DFT results

## potassium thallium bromide (K₄TlBr₅) (#87)
r2SCAN+rVV10 shifted to the HSE06 gap results
long-wavelength refractive index: 1.74
ε_∞: 3.04
n at 589 nm: 1.79
optical birefringence (λ → ∞): 0.025
Δn at 589 nm: 0.035
Abbe value: 24

## Sm (#225)
r2SCAN results
L*: 81
CIE 1976 a* coordinate: 1
CIELAB b*: 2
chroma C*: 3

## MgSe₂O₇ (#2)
r2SCAN results
average Mg vibrational frequency ω_av: 306 cm^-1
average Se vibrational frequency ω_av: 331 cm^-1
average O vibrational frequency ω_av: 455 cm^-1

## gamma-brass Ir₂Zn₁₁
r2SCAN results
modulus of elasticity in shear: 53.4 GPa
modulus of elasticity in tension: 140 GPa
Poisson's ratio: 0.31
density ρ: 9.99 g/cm^3
bulk modulus of elasticity: 123 GPa
universal anisotropy factor A_U: 0.21

## manganese indium titanium telluride (MnInTiTe₃) (#11)
r2SCAN+rVV10 results
convex hull distance ΔE_hull: 68 meV per atom
cohesion energy: 3.65 eV per atom
density ρ: 6.11 g/cm^3
heat of formation with spin-orbit effects included: -0.554 eV per atom

## MgMn8V3W4O24 (R3)
r2SCAN+U results
remark: the magnetic order is undecided
magnetization M: 0.0 μB/atom

## tungsten niobium carbide (W₃NbC₄) (#35)
PBEsol results
cell volume per atom: 11 A^3/atom

## intermetallic SrHfPt₂Al (#119)
r2SCAN results
nearest-neighbour Hf–Pt distance: 2.65 angstrom
nearest-neighbour Pt–Al distance: 2.65 angstrom
nearest-neighbour Sr–Pt distance: 3.33 angstrom

## Sc5NbN6 (C2/m)
r2SCAN results
cell volume per atom: 11 A^3/atom

## Te₀.₄₂Se₀.₂₉Ga₀.₂₄Ge₀.₀₅ glass
r2SCAN with HSE06's shift results
remark: a learned potential made the glass
refractive index n at λ = 1550 nm: 3.439

## FeF4 (I41/a)
r2SCAN+U results
density ρ: 3.49 g/cm^3
ΔE vs. competing phases: 29 meV per atom

## intermetallic TiZn₂Sn (#123)
PET-OMAD-S (machine-learned potential) results
remark: without LO-TO splitting
ω_max(Γ): 252 cm^-1